Within PET-OMat-S (machine-learned potential), rhombohedral PbVF6 (R-3, no. 148) is found to have a unit cell volume (hexagonal axes) of 457.5 Å³, a number of formula units Z of 3 and a volume per atom of 19.06 Å³.
orthorhombic ZrNbTa2SiGe (Imm2, no. 44) was studied in r²SCAN, where its unit cell volume equals 423.4 Å³, its number of atoms in the cell equals 24 and its volume per atom equals 17.64 Å³.
Within r2SCAN+rVV10, orthorhombic ordered Ba0.25Ca0.75O (Cmmm, no. 65) is found to have a unit cell volume (16 atoms) of 248.1 Å³ and a volume per atom of 15.50 Å³.
Within rSCAN, tetragonal SrPd2GaAl (I-4m2, no. 119) is found to have a unit cell volume (Z = 2) of 201.9 Å³.
B2PN (P-4m2) was studied in PBE, where its unit cell volume (Z = 1) equals 35.06 Å³.
orthorhombic ordered TiSi0.5Sn0.5 (Pmmm, no. 47) was studied in PET-OMat-S (machine-learned potential), where its unit cell volume (4 atoms) equals 69.27 Å³.
RuPtBe2 (Fm-3m) was studied in r²SCAN, where its unit cell volume (16 atoms) equals 174.6 Å³.
Within r2SCAN+rVV10, monoclinic Hf3S5 (C2/m, no. 12) is found to have a unit cell volume (Z = 4) of 655.0 Å³.
Within PBEsol, Na2BaO2 (P-3m1) is found to have a unit cell volume (5 atoms) of 83.54 Å³ and a volume per atom of 16.71 Å³.
hexagonal TiSiO4 (P-6m2, no. 187) was studied in LDA, where its unit cell volume (12 atoms) equals 240.7 Å³.
Within MACE-MPA-0 (machine-learned potential), Hf2AlC MAX phase is found to have a unit cell volume (8 atoms) of 132.6 Å³.
Within PET-MAD-S 1.6 (machine-learned potential), orthorhombic W3NbC4 (Cmm2, no. 35) is found to have a unit cell volume of 172.4 Å³ and a number of formula units Z of 2.